Calculated properties

Within r2SCAN+rVV10, W2TiMoSe8 [Pmm2] is found to have a volume of the conventional unit cell of 251.5 Å³, a number of atoms in the cell of 12 and a volume per atom of 20.95 Å³.